[r2SCAN with HSE06 band edges] 2H-YCuO₂ (P6₃/mmc), C_O center (remark: further charges may be stable): zero phonon line (hole capture at charge -1) = 2.20 eV, relaxation energy (hole capture at charge -1) = 0.51 eV, mean phonon energy (hole capture at charge -1) = 51 meV, lower bound on the Huang Rhys factor (hole capture at charge -1) = 9.9, classical barrier to nonradiative capture (hole capture at charge -1) = 1.41 eV, emission peak if radiative (hole capture at charge -1) = 1.69 eV
[r2SCAN with HSE06 band edges] Y₂OS₂ (P2₁/c), O_S center, site 4e at 0.18 0.63 0.58: zero phonon line (electron capture at charge +1) = 3.27 eV, relaxation energy (electron capture at charge +1) = 0.69 eV, mean phonon energy (electron capture at charge +1) = 31 meV, lower bound on the Huang Rhys factor (electron capture at charge +1) = 22.4, classical barrier to nonradiative capture (electron capture at charge +1) = 2.41 eV, emission peak if radiative (electron capture at charge +1) = 2.58 eV
[r2SCAN with HSE06 band edges] SrCa₃Hf₄O₁₂ (Pm), Li_Ca center, site 1b at 0.98 0.5 0.91: zero phonon line (electron capture at charge 0) = 5.06 eV, relaxation energy (electron capture at charge 0) = 1.26 eV, mean phonon energy (electron capture at charge 0) = 49 meV, lower bound on the Huang Rhys factor (electron capture at charge 0) = 25.7, classical barrier to nonradiative capture (electron capture at charge 0) = 2.86 eV, emission peak if radiative (electron capture at charge 0) = 3.80 eV
[r2SCAN with HSE06 band edges] MgAl₂TiO₆ (R3), Ti_Al center, site 3a at 0 0 0.21: zero phonon line (hole capture at charge 0) = 4.14 eV, relaxation energy (hole capture at charge 0) = 0.66 eV, mean phonon energy (hole capture at charge 0) = 87 meV, lower bound on the Huang Rhys factor (hole capture at charge 0) = 7.7, classical barrier to nonradiative capture (hole capture at charge 0) = 4.58 eV, emission peak if radiative (hole capture at charge 0) = 3.48 eV
[r2SCAN with HSE06 band edges] Zn₂Ge₂As₃P (C2), O_As center, site 2a at 0 0.74 0 (remark: further charges may be stable): zero phonon line (electron capture at charge +1) = 0.72 eV, relaxation energy (electron capture at charge +1) = 0.66 eV, mean phonon energy (electron capture at charge +1) = 10 meV, lower bound on the Huang Rhys factor (electron capture at charge +1) = 67.2, classical barrier to nonradiative capture (electron capture at charge +1) = 0.00 eV
[r2SCAN with HSE06 band edges] BaNbSbO₆ (P3̄1c), V_Sb center: zero phonon line (hole capture at charge -1) = 2.23 eV, relaxation energy (hole capture at charge -1) = 1.12 eV, mean phonon energy (hole capture at charge -1) = 59 meV, lower bound on the Huang Rhys factor (hole capture at charge -1) = 18.8, classical barrier to nonradiative capture (hole capture at charge -1) = 0.28 eV, emission peak if radiative (hole capture at charge -1) = 1.11 eV
[r2SCAN+rVV10 with HSE06 band edges] BaTe₃ (P4̄2₁m), Hᵢ center (remark: further charges may be stable): zero phonon line (hole capture at charge -1) = 0.87 eV, relaxation energy (hole capture at charge -1) = 0.25 eV, mean phonon energy (hole capture at charge -1) = 33 meV, classical barrier to nonradiative capture (hole capture at charge -1) = 0.39 eV, emission peak if radiative (hole capture at charge -1) = 0.62 eV, emission width at 300 K (hole capture at charge -1) = 0.28 eV
[DFT-HSE06] ZnSe, Cr_Zn center: zero phonon line (electron capture at charge +1) = 1.89 eV, relaxation energy (electron capture at charge +1) = 0.36 eV, mean phonon energy (electron capture at charge +1) = 23 meV, lower bound on the Huang Rhys factor (electron capture at charge +1) = 15.3, classical barrier to nonradiative capture (electron capture at charge +1) = 1.63 eV, emission peak if radiative (electron capture at charge +1) = 1.53 eV
[r2SCAN with HSE06 band edges] wolframite-type InVO₄, vanadium on the indium site (remark: further charges may be stable): zero phonon line (hole capture at charge +1) = 2.11 eV, relaxation energy (hole capture at charge +1) = 0.66 eV, mean phonon energy (hole capture at charge +1) = 76 meV, emission peak if radiative (hole capture at charge +1) = 1.45 eV
[r2SCAN with HSE06 band edges] La5O2NS4 (C2/m), Pm on La's site, site 4i at 0.08 0 0.59: zero phonon line (electron capture at charge +1) = 2.08 eV, relaxation energy (electron capture at charge +1) = 0.56 eV, mean phonon energy (electron capture at charge +1) = 38 meV, lower bound on the Huang Rhys factor (electron capture at charge +1) = 14.7, classical barrier to nonradiative capture (electron capture at charge +1) = 1.03 eV, emission peak if radiative (electron capture at charge +1) = 1.52 eV
[r2SCAN with HSE06 band edges] rock-salt KH, V_H center: zero phonon line (hole capture at charge 0) = 2.79 eV, relaxation energy (hole capture at charge 0) = 0.74 eV, mean phonon energy (hole capture at charge 0) = 77 meV, lower bound on the Huang Rhys factor (hole capture at charge 0) = 9.6, classical barrier to nonradiative capture (hole capture at charge 0) = 1.41 eV, emission peak if radiative (hole capture at charge 0) = 2.05 eV
[r2SCAN with HSE06 band edges] SrZn₂(AsO₄)₂ (P2₁/c), Sr_Zn center, site 4e at 0.43 0.07 0.72 (remark: further charges may be stable): zero phonon line (electron capture at charge +1) = 3.92 eV, relaxation energy (electron capture at charge +1) = 1.35 eV, mean phonon energy (electron capture at charge +1) = 56 meV, lower bound on the Huang Rhys factor (electron capture at charge +1) = 24.0, classical barrier to nonradiative capture (electron capture at charge +1) = 1.22 eV, emission peak if radiative (electron capture at charge +1) = 2.57 eV
[r2SCAN with HSE06 band edges] Sm₂Ti₂O₅S₂ (I4/mmm), Ti_Sm center (remark: further charges may be stable): zero phonon line (hole capture at charge 0) = 1.56 eV, relaxation energy (hole capture at charge 0) = 0.46 eV, mean phonon energy (hole capture at charge 0) = 56 meV, lower bound on the Huang Rhys factor (hole capture at charge 0) = 8.2, classical barrier to nonradiative capture (hole capture at charge 0) = 0.65 eV, emission peak if radiative (hole capture at charge 0) = 1.09 eV
[r2SCAN with HSE06 band edges] TlVO(SO₄)₂ (P2₁2₁2₁), Ti_V center (remark: further charges may be stable): zero phonon line (electron capture at charge 0) = 1.55 eV, relaxation energy (electron capture at charge 0) = 1.05 eV, mean phonon energy (electron capture at charge 0) = 46 meV, classical barrier to nonradiative capture (electron capture at charge 0) = 0.06 eV
[r2SCAN+rVV10 with HSE06 band edges] Ca2BiF (P21/c), O on F's site (remark: further charges may be stable): zero phonon line (electron capture at charge 0) = 1.34 eV, relaxation energy (electron capture at charge 0) = 0.53 eV, mean phonon energy (electron capture at charge 0) = 24 meV, lower bound on the Huang Rhys factor (electron capture at charge 0) = 22.2, classical barrier to nonradiative capture (electron capture at charge 0) = 0.30 eV, emission peak if radiative (electron capture at charge 0) = 0.80 eV
[r2SCAN with HSE06 band edges] fergusonite LuNbO₄ (C2/c), Ti_Nb center: zero phonon line (electron capture at charge 0) = 4.23 eV, relaxation energy (electron capture at charge 0) = 1.14 eV, mean phonon energy (electron capture at charge 0) = 52 meV, lower bound on the Huang Rhys factor (electron capture at charge 0) = 21.8, classical barrier to nonradiative capture (electron capture at charge 0) = 2.10 eV, emission peak if radiative (electron capture at charge 0) = 3.09 eV
[r2SCAN+rVV10 with HSE06 band edges] Ga₅As₃Se₃ (Pmm2), O_As center, site 1c at 0.5 0 0.25: zero phonon line (hole capture at charge 0) = 0.76 eV, relaxation energy (hole capture at charge 0) = 0.24 eV, mean phonon energy (hole capture at charge 0) = 18 meV, classical barrier to nonradiative capture (hole capture at charge 0) = 0.28 eV, emission peak if radiative (hole capture at charge 0) = 0.52 eV, emission width at 300 K (hole capture at charge 0) = 0.27 eV
[r2SCAN+rVV10 with HSE06 band edges] Al₄(P₂S₆)₃ (C2), Br_S center, site 4c at 0.08 0.02 0.76: zero phonon line (hole capture at charge 0) = 1.92 eV, relaxation energy (hole capture at charge 0) = 0.93 eV, mean phonon energy (hole capture at charge 0) = 24 meV, lower bound on the Huang Rhys factor (hole capture at charge 0) = 39.3, classical barrier to nonradiative capture (hole capture at charge 0) = 0.26 eV, emission peak if radiative (hole capture at charge 0) = 0.98 eV
[r2SCAN+rVV10 with HSE06 band edges] BaCaZnP₂ (Cmc2₁), V_Zn center (remark: further charges may be stable): zero phonon line (electron capture at charge +4) = 0.96 eV, relaxation energy (electron capture at charge +4) = 0.30 eV, mean phonon energy (electron capture at charge +4) = 18 meV, lower bound on the Huang Rhys factor (electron capture at charge +4) = 16.3, classical barrier to nonradiative capture (electron capture at charge +4) = 0.37 eV, emission peak if radiative (electron capture at charge +4) = 0.66 eV
[r2SCAN with HSE06 band edges] perovskite CaHfS₃, Ca_Hf center (remark: further charges may be stable): zero phonon line (electron capture at charge -1) = 1.96 eV, relaxation energy (electron capture at charge -1) = 0.69 eV, mean phonon energy (electron capture at charge -1) = 28 meV, lower bound on the Huang Rhys factor (electron capture at charge -1) = 25.1, classical barrier to nonradiative capture (electron capture at charge -1) = 0.58 eV, emission peak if radiative (electron capture at charge -1) = 1.27 eV
[r2SCAN+rVV10 with HSE06 band edges] Cs₃Pr₂PmS₆ (C2/m), Tb_Pr center: zero phonon line (electron capture at charge +1) = 2.81 eV, relaxation energy (electron capture at charge +1) = 0.70 eV, mean phonon energy (electron capture at charge +1) = 23 meV, lower bound on the Huang Rhys factor (electron capture at charge +1) = 30.5, classical barrier to nonradiative capture (electron capture at charge +1) = 1.61 eV, emission peak if radiative (electron capture at charge +1) = 2.12 eV
[r2SCAN with HSE06 band edges] Ca2BiO2(AsO4) (Cmc21), O vacancy, site 8b at 0.15 0.5 0.75 (remark: further charges may be stable): zero phonon line (hole capture at charge 0) = 2.34 eV, relaxation energy (hole capture at charge 0) = 0.91 eV, mean phonon energy (hole capture at charge 0) = 44 meV, lower bound on the Huang Rhys factor (hole capture at charge 0) = 20.7, classical barrier to nonradiative capture (hole capture at charge 0) = 0.56 eV, emission peak if radiative (hole capture at charge 0) = 1.43 eV
[r2SCAN with HSE06 band edges] 10H-ZnS (P63mc), Cu on Zn's site, site 2b at 1/3 2/3 0.4: zero phonon line (electron capture at charge 0) = 2.19 eV, relaxation energy (electron capture at charge 0) = 0.23 eV, mean phonon energy (electron capture at charge 0) = 34 meV, lower bound on the Huang Rhys factor (electron capture at charge 0) = 6.7, classical barrier to nonradiative capture (electron capture at charge 0) = 4.16 eV, emission peak if radiative (electron capture at charge 0) = 1.96 eV
[r2SCAN with HSE06 band edges] Al₄GeO₈ (C2/m), Oᵢ center: zero phonon line (hole capture at charge -2) = 3.08 eV, relaxation energy (hole capture at charge -2) = 1.55 eV, classical barrier to nonradiative capture (hole capture at charge -2) = 0.38 eV
[r2SCAN with HSE06 band edges] Al₂GeO₄F₂ (Pnma), Ge_Al center: zero phonon line (hole capture at charge -1) = 5.09 eV, relaxation energy (hole capture at charge -1) = 1.70 eV, mean phonon energy (hole capture at charge -1) = 61 meV, lower bound on the Huang Rhys factor (hole capture at charge -1) = 27.7, classical barrier to nonradiative capture (hole capture at charge -1) = 1.69 eV, emission peak if radiative (hole capture at charge -1) = 3.39 eV
[r2SCAN with HSE06 band edges] Ag2Zn3F8 (C2/m), F vacancy, site 8j at 0.1 0.22 0.19: zero phonon line (hole capture at charge -1) = 2.37 eV, relaxation energy (hole capture at charge -1) = 1.33 eV, classical barrier to nonradiative capture (hole capture at charge -1) = 0.21 eV, emission width at 300 K (hole capture at charge -1) = 0.64 eV
[r2SCAN with HSE06 band edges] orthorhombic Sr2Si (Pnma), Si vacancy (remark: further charges may be stable): zero phonon line (hole capture at charge +1) = 0.61 eV, relaxation energy (hole capture at charge +1) = 0.15 eV, mean phonon energy (hole capture at charge +1) = 19 meV, lower bound on the Huang Rhys factor (hole capture at charge +1) = 8.0, classical barrier to nonradiative capture (hole capture at charge +1) = 0.35 eV, emission peak if radiative (hole capture at charge +1) = 0.46 eV
[r2SCAN with HSE06 band edges] Ca₄NiO₆ (R3̄c), Cl_O center (remark: further charges may be stable): zero phonon line (hole capture at charge 0) = 1.67 eV, relaxation energy (hole capture at charge 0) = 0.72 eV, mean phonon energy (hole capture at charge 0) = 52 meV, lower bound on the Huang Rhys factor (hole capture at charge 0) = 13.7, classical barrier to nonradiative capture (hole capture at charge 0) = 0.32 eV, emission peak if radiative (hole capture at charge 0) = 0.95 eV
[r2SCAN with HSE06 band edges] ZnWO₃F₂ (Cmcm), Tm_Zn center (remark: further charges may be stable): zero phonon line (hole capture at charge 0) = 4.39 eV, relaxation energy (hole capture at charge 0) = 0.90 eV, mean phonon energy (hole capture at charge 0) = 99 meV, lower bound on the Huang Rhys factor (hole capture at charge 0) = 9.1, classical barrier to nonradiative capture (hole capture at charge 0) = 3.39 eV, emission peak if radiative (hole capture at charge 0) = 3.49 eV
[r2SCAN with HSE06 band edges] zinc-blende GeSi, Taᵢ center: zero phonon line (hole capture at charge 0) = 0.58 eV, relaxation energy (hole capture at charge 0) = 0.13 eV, mean phonon energy (hole capture at charge 0) = 25 meV, lower bound on the Huang Rhys factor (hole capture at charge 0) = 5.2, classical barrier to nonradiative capture (hole capture at charge 0) = 0.37 eV, emission peak if radiative (hole capture at charge 0) = 0.45 eV
[r2SCAN+rVV10 with HSE06 band edges] GeSb4S7 (P21/m), As on Ge's site: zero phonon line (hole capture at charge -1) = 1.23 eV, relaxation energy (hole capture at charge -1) = 0.31 eV, mean phonon energy (hole capture at charge -1) = 17 meV, lower bound on the Huang Rhys factor (hole capture at charge -1) = 18.9, classical barrier to nonradiative capture (hole capture at charge -1) = 0.67 eV, emission peak if radiative (hole capture at charge -1) = 0.92 eV
[DFT-HSE06] monoclinic wolframite ScNbO₄, F_O center, site 4g at 0.28 0.39 0.06: zero phonon line (hole capture at charge 0) = 4.34 eV, relaxation energy (hole capture at charge 0) = 1.08 eV, mean phonon energy (hole capture at charge 0) = 83 meV, lower bound on the Huang Rhys factor (hole capture at charge 0) = 12.9, classical barrier to nonradiative capture (hole capture at charge 0) = 2.47 eV, emission peak if radiative (hole capture at charge 0) = 3.26 eV